At the GGA-PBEsol level, Sb$_2$SeSn$_2$Te$_4$ (Cm) shows an alloy formation enthalpy from the Cm parent compounds Sn$_2$Sb$_2$Se$_5$ and Sn$_2$Sb$_2$Te$_5$ of 13.00 meV per atom.